FeVZn12 [Cmmm] by GGA-PBE → unit-cell volume (Z = 2) 436.2 Å³, volume per atom 15.58 Å³
ordered Sc0.5In0.5N [P4/mmm] by PW91 → volume of the unit cell (4 atoms) 48.92 Å³, volume per atom 12.23 Å³
Mg3Pd5Ag [P63/mcm] by r²SCAN → unit cell volume (Z = 2) 283.0 Å³
K3NdSe6Y2 [C2/m] by r2SCAN+rVV10 → unit cell volume 700.8 Å³, number of atoms in the cell 24, volume per atom 29.20 Å³